DFT results

r2SCAN+rVV10 predicts that GeSe [R-3m] (at 300 K) has a cubic anharmonic force as a percentage of the harmonic force at classical thermal displacements of 20, a percentage share of four-phonon interactions in the scattering of heat-conducting phonons of 7 and a wave-like tunneling share of κ$_{L}$ in percent of 2.
r2SCAN+rVV10 predicts that IrSF [R3m, #160] (temp. 300 K) has a cubic anharmonic force as a percentage of the harmonic force at classical thermal displacements of 14, a percentage share of four-phonon interactions in the scattering of heat-conducting phonons of 6 and a wave-like tunneling share of κ$_{L}$ in percent of 0.00.